According to WC, Mn₃Co₄Ge (No. 123) has a net moment per formula unit of 13.13 μB.
According to DFT-r2SCAN, Ba2CuO4 (I4/mmm) has a net moment per formula unit of 0.00 μB.